Computed values

According to DFT-r2SCAN, MnPd6Au2 [C2/m] has a Js of 0.46 T and a degree of spin polarisation at the Fermi energy of -30 %.
At the DFT-r2SCAN level, Sc7Bi [Fm-3m] shows a Js of 0.18 T and a degree of spin polarisation at the Fermi energy of 13 %.
According to DFT-r2SCAN, CoIn2Sn [Cmcm] has a Js of 0.078 T and a degree of spin polarisation at the Fermi energy of 5 %.
At the DFT-r2SCAN level, SrAcCu2F8 [I-4] shows a Js of 0.063 T and a degree of spin polarisation at the Fermi energy of -100 %.
According to DFT-r2SCAN, Sr2TiRuO6 [I4/m] has a Js of 0.19 T and a degree of spin polarisation at the Fermi energy of -100 %.
At the r²SCAN+rVV10 level, Rb2Ce2NpS6 [C2/m] shows a Js of 0.17 T.
According to r²SCAN+rVV10, RbK3U2Te6 [C2/m] has a Js of 0.10 T and a degree of spin polarisation at the Fermi energy of 100 %.
According to r²SCAN+rVV10, Na2EuZnSb2 [Pmc21] has a Js of 0.51 T and a degree of spin polarisation at the Fermi energy of 75 %.